Crystal; Symmetry; Theory; Unit cell volume (Z = 4) [Å³]; Volume per atom [Å³]
Cs₂ZrTe₃; C2/m; PBE; 1241; 51.72